First-principles data

| compound | symmetry | functional | electron count per formula unit in the interstitial region |
|---|---|---|---|
| Y5Cu2Ga intermetallic | #140 | DFT-r2SCAN | 0.14 |
| Sc4MgRh | F-43m | DFT-r2SCAN | 0.48 |
| La12Co6Au | Im-3 | DFT-r2SCAN | 0.57 |
| barium rhodium nitride (Ba2RhN) | #123 | r²SCAN+rVV10 | 0.08 |
| Y4PdZn intermetallic | #216 | DFT-r2SCAN | 0.41 |
| Sc2Hf2Ag intermetallic | #139 | DFT-r2SCAN | 0.10 |
| Ca6Rh2Sn intermetallic | #71 | DFT-r2SCAN | 0.45 |
| YbSc2Bi intermetallic | #63 | r²SCAN+rVV10 | 0.49 |
| Sc4RhZn intermetallic | #216 | DFT-r2SCAN | 0.36 |
| Ba2ZnGa intermetallic | #160 | r²SCAN+rVV10 | 0.18 |
| YSc4Zr intermetallic | #38 | DFT-r2SCAN | 0.37 |
| YMg8Cu4 | I4/mmm | DFT-r2SCAN | 0.28 |
| Y6Co2Ir intermetallic | #12 | DFT-r2SCAN | 0.32 |
| La6C2O2N | #12 | DFT-r2SCAN | 0.12 |
| Mg5In4 intermetallic | #193 | DFT-r2SCAN | 0.02 |
| Y15Si9C | #186 | DFT-r2SCAN | 0.38 |
| Cs | #225 | DFT-r2SCAN | 0.02 |
| Sc3Mg8 intermetallic | #166 | DFT-r2SCAN | 0.74 |